Calculated properties

pseudocubic Si3P4 [P-43m] was studied in r2SCAN, where its ΔE(VB1–VB2) equals 0.00 eV.

Within r²SCAN+rVV10, C3H7ClN8 [P-1] is found to have a ΔE(VB1–VB2) of 0.01 eV.

K2ZnSbH [P21/m] was studied in r²SCAN+rVV10, where its ΔE(VB1–VB2) equals 0.00 eV.

KSrAsO4·8H2O [I41md] was studied in r2SCAN, where its ΔE(VB1–VB2) equals 0.00 eV.

C2H4N4O [P21/c] was studied in r²SCAN+rVV10, where its ΔE(VB1–VB2) equals 0.00 eV.

Within r²SCAN+rVV10, Cs2Hg3I8·H2O [Cm] is found to have a ΔE(VB1–VB2) of 0.00 eV.

Within r²SCAN+rVV10, C4H9NOS2 [P-1] is found to have a ΔE(VB1–VB2) of 0.05 eV.

Ag2GeSiS4 [Pmn21] was studied in r2SCAN, where its ΔE(VB1–VB2) equals 0.00 eV.

AgSnSbTe3 [P21/m] was studied in r²SCAN+rVV10, where its ΔE(VB1–VB2) equals 0.34 eV.

La2Zn2SbAsO2 [P4mm] was studied in r2SCAN, where its ΔE(VB1–VB2) equals 0.00 eV.

Fr2LiLuCl6 [Fm-3m] was studied in r²SCAN+rVV10, where its ΔE(VB1–VB2) equals 0.00 eV.

Within r2SCAN, Ba2OsH6 [Fm-3m] is found to have a ΔE(VB1–VB2) of 0.00 eV.

Within r²SCAN+rVV10, CsRb2Au3Sb2 [R-3m] is found to have a ΔE(VB1–VB2) of 0.17 eV.

Within r2SCAN, LiBaB3S6 [Cc] is found to have a ΔE(VB1–VB2) of 0.01 eV.

Within r2SCAN, CaMgGeO4 [Pnma] is found to have a ΔE(VB1–VB2) of 0.00 eV.

CuScS2 [P3m1] was studied in r2SCAN, where its ΔE(VB1–VB2) equals 0.00 eV.

Ba2Lu2O5 [P4/mmm] was studied in r2SCAN, where its ΔE(VB1–VB2) equals 0.00 eV.

Within r2SCAN, Ba2OF2 [P42/mcm] is found to have a ΔE(VB1–VB2) of 0.00 eV.

C10H5F3N4S [P-1] was studied in r²SCAN+rVV10, where its ΔE(VB1–VB2) equals 0.24 eV.

Within r2SCAN, Na3SeF [Pm-3m] is found to have a ΔE(VB1–VB2) of 0.53 eV.

C3H5NO [P21/c] was studied in r²SCAN+rVV10, where its ΔE(VB1–VB2) equals 0.00 eV.

Within r2SCAN, Li2HfSe2S [Immm] is found to have a ΔE(VB1–VB2) of 0.09 eV.

C2H2N6 [P21/c] was studied in r²SCAN+rVV10, where its ΔE(VB1–VB2) equals 0.00 eV.

C18H17N3OS [P-1] was studied in r²SCAN+rVV10, where its ΔE(VB1–VB2) equals 0.11 eV.